Calculated properties

Within r2SCAN, As₆NiRh in No. 59 is found to have a Wulff shape elongation of 1.01, a flatness of the minimum-surface-energy crystal shape of 1.009, a weighted surface energy γ̄ (Wulff shape) of 0.87 J m⁻², a formation energy of a 5 nm nanoparticle of -0.196 eV per atom and an equilibrium morphology sphericity of 0.93. La2O2(O2) in C2/m was studied in r2SCAN, where its Wulff shape elongation equals 1.13, its flatness of the minimum-surface-energy crystal shape equals 1.013, its area fraction of the dominant facet family in the Wulff shape equals 57 %, its weighted surface energy γ̄ (Wulff shape) equals 0.77 J m⁻², its formation energy of a 5 nm nanoparticle equals -3.036 eV per atom and its equilibrium morphology sphericity equals 0.85. MoSiZr in No. 62 was studied in r2SCAN, where its Wulff shape elongation equals 1.01, its flatness of the minimum-surface-energy crystal shape equals 1.034, its area fraction of the dominant facet family in the Wulff shape equals 31 %, its weighted surface energy γ̄ (Wulff shape) equals 2.37 J m⁻², its formation energy of a 5 nm nanoparticle equals -0.446 eV per atom and its equilibrium morphology sphericity equals 0.95. Within r2SCAN+rVV10, NSc₂Zn in No. 63 is found to have a Wulff shape elongation of 1.09, a flatness of the minimum-surface-energy crystal shape of 1.002, an area fraction of the dominant facet family in the Wulff shape of 50 %, a weighted surface energy γ̄ (Wulff shape) of 1.66 J m⁻², a formation energy of a 5 nm nanoparticle of -1.068 eV per atom and an equilibrium morphology sphericity of 0.90. InSn₂Te₃ in No. 164 was studied in r2SCAN+rVV10, where its Wulff shape elongation equals 1, its flatness of the minimum-surface-energy crystal shape equals 1.03, its area fraction of the dominant facet family in the Wulff shape equals 32 %, its weighted surface energy γ̄ (Wulff shape) equals 0.38 J m⁻², its formation energy of a 5 nm nanoparticle equals -0.215 eV per atom and its equilibrium morphology sphericity equals 0.95.